Calculated properties

When MoRu3 (space group P63/mmc) is calculated with r2SCAN, the sum of the 0 K compliance matrix elements S11 and S12 is 1.62 1/TPa, the elastic compliance constant s13 at T = 0 K is -0.52 1/TPa and the elastic compliance constant s33 at T = 0 K is 1.99 1/TPa.
When Ta5B6 (space group Cmmm) is calculated with r2SCAN, the elastic compliance constant s11 at T = 0 K is 1.99 1/TPa, the elastic compliance constant s22 at T = 0 K is 1.88 1/TPa, the elastic compliance constant s33 at T = 0 K is 2.32 1/TPa, the elastic compliance constant s12 at T = 0 K is -0.29 1/TPa, the elastic compliance constant s13 at T = 0 K is -0.61 1/TPa and the elastic compliance constant s23 at T = 0 K is -0.51 1/TPa.
We ran r2SCAN on ScGe2 (space group Cmcm) and found that its elastic compliance constant s11 at T = 0 K is 8.06 1/TPa, its elastic compliance constant s22 at T = 0 K is 11.7 1/TPa, its elastic compliance constant s33 at T = 0 K is 6.29 1/TPa, its elastic compliance constant s12 at T = 0 K is -3.37 1/TPa, its elastic compliance constant s13 at T = 0 K is -1.76 1/TPa and its elastic compliance constant s23 at T = 0 K is -1.74 1/TPa.